Simulation summary

The (010) face of Ni₂Pd₁₃ (P1̄) (d_slab = 12.6 Å) was studied in r²SCAN, where its calculated VBM–CBM gap equals 0.00 eV.
Sb₃AsTe₆ (P2₁/m) was studied in r2SCAN+rVV10, where its principal component of the electric field gradient at the arsenic site equals -7.94 ×10²¹ V/m², its quadrupole asymmetry parameter for arsenic equals 0.33, its magnitude of CQ(As) equals 59.7 MHz and its highest NQR transition frequency for As equals 30.4 MHz.